First-principles data

When Li2ZnGeTe4 [I-4] is calculated with HSE (remark: doubtful), the average electron effective mass is 0.60 mₑ. We ran r2SCAN+U on ZnCo2O4 [Fd-3m] and found that its average electron effective mass is 0.96 mₑ. We ran WC on Cs4MgAsP [R3m] and found that its average electron effective mass is 0.26 mₑ. We ran r2SCAN+rVV10 on C6H6N2O2 [P2_1/c] and found that its average electron effective mass is 4.40 mₑ. When Na2AcLuSe4 [P2/m] is calculated with GGA-PBEsol (remark: doubtful), the average electron effective mass is 0.47 mₑ. We ran r2SCAN+rVV10 on C10H24AlNO [P-1] and found that its average electron effective mass is 1.70 mₑ. We ran HISS+SOC on a freestanding sheet of ZrTeS4 [P2/m] (number of layers: 4) (remark: doubtful) and found that its average electron effective mass is 0.23 mₑ. When YOF [Pbca] is calculated with r²SCAN, the average electron effective mass is 2.20 mₑ. When RbSnSb [R3m] is calculated with MVS, the average electron effective mass is 0.31 mₑ. We ran r2SCAN+rVV10 on Tl2CdSnTe4 [I-42m] and found that its average electron effective mass is 0.21 mₑ. When Na3Ce2YS6 [C2/m] is calculated with r²SCAN, the average electron effective mass is 2.70 mₑ. We ran r2SCAN+U+rVV10 on VI3 [C2/c] and found that its average electron effective mass is 26.00 mₑ.